Computed values

We ran r2SCAN on the 121Sb Mössbauer spectrum of MgRu2Sb2 (I4/mmm) and found that its δ(Sb) relative to InSb is 1.46 mm/s, its Sb quadrupole interaction eQV_zz is -3.76 mm/s, its Vzz(Sb) is 8.58 ×10²¹ V/m² and its ηQ(Sb) is 0.00.

We ran r²SCAN+rVV10 on 121Sb Mössbauer spectroscopy of In1 S5 Sb1 Sr2 (Cmc21) and found that its δ(Sb) relative to InSb is -7.96 mm/s, its Sb quadrupole interaction eQV_zz is 6.50 mm/s, its Vzz(Sb) is -14.8 ×10²¹ V/m² and its ηQ(Sb) is 0.05.

When the 121Sb Mössbauer spectrum of LaYSb (I4/mmm) is calculated with r²SCAN+rVV10, the δ(Sb) relative to InSb is 1.77 mm/s, the Sb quadrupole interaction eQV_zz is 0.30 mm/s, the Vzz(Sb) is -0.68 ×10²¹ V/m² and the ηQ(Sb) is 0.00.

When the 121Sb Mössbauer spectrum of K3GaSb2 (Ibam) is calculated with r²SCAN+rVV10, the δ(Sb) relative to InSb is 0.57 mm/s, the Sb quadrupole interaction eQV_zz is 10.60 mm/s, the Vzz(Sb) is -24.2 ×10²¹ V/m² and the ηQ(Sb) is 0.43.

When the 121Sb Mössbauer spectrum of HfPd5Sb (P4/mmm) is calculated with r2SCAN, the δ(Sb) relative to InSb is 1.13 mm/s, the Sb quadrupole interaction eQV_zz is -0.89 mm/s, the Vzz(Sb) is 2.02 ×10²¹ V/m² and the ηQ(Sb) is 0.00.

When the 121Sb Mössbauer spectrum of Tl3SbBr6 (P21/c) is calculated with r²SCAN+rVV10, the δ(Sb) relative to InSb is -9.63 mm/s, the Sb quadrupole interaction eQV_zz is 0.31 mm/s, the Vzz(Sb) is -0.70 ×10²¹ V/m² and the ηQ(Sb) is 0.52.

We ran r²SCAN+rVV10 on 121Sb Mössbauer spectroscopy of Bi3 Sb1 Te6 (P21/m) and found that its δ(Sb) relative to InSb is -5.09 mm/s, its Sb quadrupole interaction eQV_zz is 5.22 mm/s, its Vzz(Sb) is -11.9 ×10²¹ V/m² and its ηQ(Sb) is 0.15.

We ran r2SCAN on the 121Sb Mössbauer spectrum of K3Hg2SbO6 (C2/m) and found that its δ(Sb) relative to InSb is 6.83 mm/s, its Sb quadrupole interaction eQV_zz is 8.89 mm/s, its Vzz(Sb) is -20.3 ×10²¹ V/m² and its ηQ(Sb) is 0.03.

We ran r²SCAN+rVV10 on 121Sb Mössbauer spectroscopy of InSb (indium monoantimonide) and found that its δ(Sb) relative to InSb is 0.47 mm/s and its Sb quadrupole interaction eQV_zz is 0.00 mm/s.

We ran r²SCAN+rVV10 on 121Sb Mössbauer spectroscopy of Ba2 Bi2 Mg2 Sb1 (C2/m) and found that its δ(Sb) relative to InSb is 1.06 mm/s, its Sb quadrupole interaction eQV_zz is -5.87 mm/s, its Vzz(Sb) is 13.4 ×10²¹ V/m² and its ηQ(Sb) is 0.06.

We ran r2SCAN on the 121Sb Mössbauer spectrum of MnSbS2 (R-3m) and found that its δ(Sb) relative to InSb is -5.31 mm/s, its Sb quadrupole interaction eQV_zz is -10.27 mm/s, its Vzz(Sb) is 23.4 ×10²¹ V/m² and its ηQ(Sb) is 0.00.

When 121Sb Mössbauer spectroscopy of cubic trisodium antimonide is calculated with r²SCAN+rVV10, the δ(Sb) relative to InSb is 1.20 mm/s and the Sb quadrupole interaction eQV_zz is 0.00 mm/s.

We ran r2SCAN on 121Sb Mössbauer spectroscopy of Ge2 Nb5 Sb1 (I4/mcm) and found that its δ(Sb) relative to InSb is 2.92 mm/s, its Sb quadrupole interaction eQV_zz is -3.54 mm/s, its Vzz(Sb) is 8.07 ×10²¹ V/m² and its ηQ(Sb) is 0.00.

When the 121Sb Mössbauer spectrum of Mg14SnSb (P-6m2) is calculated with r2SCAN, the δ(Sb) relative to InSb is -0.99 mm/s, the Sb quadrupole interaction eQV_zz is -3.10 mm/s, the Vzz(Sb) is 7.07 ×10²¹ V/m² and the ηQ(Sb) is 0.00.

When the 121Sb Mössbauer spectrum of In3Sb (Pmmm) is calculated with r²SCAN+rVV10, the δ(Sb) relative to InSb is -2.88 mm/s, the Sb quadrupole interaction eQV_zz is -6.70 mm/s, the Vzz(Sb) is 15.3 ×10²¹ V/m² and the ηQ(Sb) is 0.19.

When 121Sb Mössbauer spectroscopy of Br6 In1 Pb1 Sb1 (P-31c) is calculated with r²SCAN+rVV10, the δ(Sb) relative to InSb is -9.70 mm/s, the Sb quadrupole interaction eQV_zz is -0.22 mm/s, the Vzz(Sb) is 0.50 ×10²¹ V/m² and the ηQ(Sb) is 0.00.

We ran r2SCAN on 121Sb Mössbauer spectroscopy of Pd6 Sb2 Sn1 (P-62m) and found that its δ(Sb) relative to InSb is 0.44 mm/s, its Sb quadrupole interaction eQV_zz is -7.59 mm/s, its Vzz(Sb) is 17.3 ×10²¹ V/m² and its ηQ(Sb) is 0.00.

When 121Sb Mössbauer spectroscopy of half-Heusler ZrNiSb is calculated with r2SCAN, the δ(Sb) relative to InSb is 2.79 mm/s and the Sb quadrupole interaction eQV_zz is 0.00 mm/s.

We ran r²SCAN+rVV10 on the 121Sb Mössbauer spectrum of K4Au2SbP (Amm2) and found that its δ(Sb) relative to InSb is 1.29 mm/s, its Sb quadrupole interaction eQV_zz is 6.06 mm/s, its Vzz(Sb) is -13.8 ×10²¹ V/m² and its ηQ(Sb) is 0.12.

We ran r2SCAN on 121Sb Mössbauer spectroscopy of La1 Na2 S4 Sb1 (Imma) and found that its δ(Sb) relative to InSb is -8.98 mm/s, its Sb quadrupole interaction eQV_zz is 0.59 mm/s, its Vzz(Sb) is -1.34 ×10²¹ V/m² and its ηQ(Sb) is 0.00.

We ran r2SCAN on 121Sb Mössbauer spectroscopy of Rh1 Sb1 Se1 (Pca21) and found that its δ(Sb) relative to InSb is -0.22 mm/s, its Sb quadrupole interaction eQV_zz is -15.28 mm/s, its Vzz(Sb) is 34.9 ×10²¹ V/m² and its ηQ(Sb) is 0.04.

When 121Sb Mössbauer spectroscopy of K1 Pa1 Pd2 Sb2 (P-3m1) is calculated with r²SCAN+rVV10, the δ(Sb) relative to InSb is 1.42 mm/s, the Sb quadrupole interaction eQV_zz is 4.11 mm/s, the Vzz(Sb) is -9.38 ×10²¹ V/m² and the ηQ(Sb) is 0.00.

When the 121Sb Mössbauer spectrum of AuGeSb2 (I-42d) is calculated with r²SCAN+rVV10, the δ(Sb) relative to InSb is -0.73 mm/s, the Sb quadrupole interaction eQV_zz is 5.62 mm/s, the Vzz(Sb) is 12.8 ×10²¹ V/m² and the ηQ(Sb) is 0.98.

We ran r2SCAN on 121Sb Mössbauer spectroscopy of Al3 Pd12 Sb1 (P4/mmm) and found that its δ(Sb) relative to InSb is 0.24 mm/s, its Sb quadrupole interaction eQV_zz is -1.81 mm/s, its Vzz(Sb) is 4.13 ×10²¹ V/m² and its ηQ(Sb) is 0.00.

We ran r²SCAN+rVV10 on 121Sb Mössbauer spectroscopy of At5 Sb1 Sr4 (C2/m) and found that its δ(Sb) relative to InSb is 1.57 mm/s, its Sb quadrupole interaction eQV_zz is -0.70 mm/s, its Vzz(Sb) is 1.59 ×10²¹ V/m² and its ηQ(Sb) is 0.69.

We ran r2SCAN on 121Sb Mössbauer spectroscopy of Cd1 La1 O1 Sb1 (P4/nmm) and found that its δ(Sb) relative to InSb is 0.34 mm/s, its Sb quadrupole interaction eQV_zz is -4.73 mm/s, its Vzz(Sb) is 10.8 ×10²¹ V/m² and its ηQ(Sb) is 0.00.

We ran r²SCAN+rVV10 on 121Sb Mössbauer spectroscopy of Ba1 Cu2 Sb4 (Fddd) and found that its δ(Sb) relative to InSb is -0.34 mm/s, its Sb quadrupole interaction eQV_zz is 14.02 mm/s, its Vzz(Sb) is -32.0 ×10²¹ V/m² and its ηQ(Sb) is 0.80.

When 121Sb Mössbauer spectroscopy of Cr1 Ni5 Sb1 (P4/mmm) is calculated with r2SCAN, the δ(Sb) relative to InSb is 1.54 mm/s, the Sb quadrupole interaction eQV_zz is 4.09 mm/s, the Vzz(Sb) is -9.33 ×10²¹ V/m² and the ηQ(Sb) is 0.00.

We ran r²SCAN+rVV10 on 121Sb Mössbauer spectroscopy of Ba1 Pd1 Sb1 (I41md) and found that its δ(Sb) relative to InSb is 1.06 mm/s, its Sb quadrupole interaction eQV_zz is 3.63 mm/s, its Vzz(Sb) is -8.28 ×10²¹ V/m² and its ηQ(Sb) is 0.33.

When 121Sb Mössbauer spectroscopy of Pd1 Rh1 Sb1 Sc1 (F-43m) is calculated with r2SCAN, the δ(Sb) relative to InSb is 2.68 mm/s and the Sb quadrupole interaction eQV_zz is 0.00 mm/s.

We ran r²SCAN+rVV10 on 121Sb Mössbauer spectroscopy of As1 Hg1 Sb1 (P3m1) and found that its δ(Sb) relative to InSb is -2.91 mm/s, its Sb quadrupole interaction eQV_zz is 1.91 mm/s, its Vzz(Sb) is -4.35 ×10²¹ V/m² and its ηQ(Sb) is 0.00.